Calculated properties

With r²SCAN, we obtain for Co3Ir4Sb (P4/mmm) a μ_0M (r2SCAN) of 0.36 T, a μ0H_a (r2SCAN, self-consistent) of 24.2 T, a self-consistent r2SCAN energy-product limit of 25 kJ/m³ and a self-consistent r2SCAN magnetic hardness parameter of 5.81.